Simulation summary

ordered Mg0.4Zn0.6S0.2Se0.8 in No. 1
functional: DFT-PBEsol
volumetric mass density: 4.254 g/cm^3
mean nearest-neighbour distance: 2.415 Å
cell parameter a: 5.705 Å
b-axis length: 6.948 Å
lattice constant c: 6.998 Å
average distance between Zn and its 4 nearest neighbours: 2.421 Å

Bi2TeS2 in No. 62
functional: r2SCAN+rVV10
volumetric mass density: 7.19 g/cm^3
cohesive energy of the solid: 3.10 eV atom⁻¹

1T-CrSe2
functional: DFT-r2SCAN
volumetric mass density: 5.57 g/cm^3
formation energy with respect to competing phases: 53 meV per atom
cohesive energy of the solid: 3.49 eV atom⁻¹
density of states at the Fermi energy: 0.51 per eV per atom

Nb4CN in No. 164
functional: DFT-r2SCAN
volumetric mass density: 7.918 g/cm^3
mean nearest-neighbour distance: 2.183 Å
cell parameter a: 3.134 Å
lattice constant c: 9.806 Å
⟨d_NN⟩ (Nb site, 3-fold coordination): 2.183 Å

thorium carbide (Th2C) in No. 164
functional: DFT-r2SCAN
volumetric mass density: 10.62 g/cm^3
formation energy with respect to competing phases: 30 meV per atom
cohesive energy of the solid: 6.77 eV atom⁻¹
density of states at the Fermi energy: 0.69 per eV per atom

lanthanum copper platinum oxide (La2CuPtO6) in No. 14
functional: DFT-r2SCAN
remark: elastically unstable
volumetric mass density: 8.33 g/cm^3

TiO(SO4) in C2/c
functional: DFT-r2SCAN
volumetric mass density: 3.16 g/cm^3
formation energy with respect to competing phases: -37 meV per atom
cohesive energy of the solid: 5.34 eV atom⁻¹
experimental value: TiO(SO4) (orthorhombic, Pmn21): density = 2.96 g/cm³

ordered ZnGe0.5Si0.5Sb0.5P1.5 in No. 1
functional: DFT-r2SCAN
volumetric mass density: 4.350 g/cm^3
mean nearest-neighbour distance: 2.336 Å
cell parameter a: 5.563 Å
b-axis length: 5.603 Å
lattice constant c: 6.705 Å
⟨d_NN⟩ (Ge site, 4-fold coordination): 2.415 Å